First-principles data

Task: estimate the GAM result for YCuSeTe (R3̄m).
Answer: cell volume V (hexagonal axes) 730.8 Å³ and number of formula units Z 6

Task: estimate the DFT (r2SCAN) result for Ba₂NdAlO₅ (P2₁).
Answer: unit-cell volume 302.2 Å³ and number of atoms in the cell 18

Q: What does SevenNet-0 (machine-learned potential) give for BaCo₄O₇ (P6₃/m) (remark: not the ground state)?
A: The conventional cell volume (24 atoms) is 301.6 Å³.

Q: What does DFT (r2SCAN) give for Mg₂Zn₂CdO₅ (Cm)?
A: The unit cell volume is 251.5 Å³, the number of formula units Z is 2 and the volume per atom is 12.58 Å³.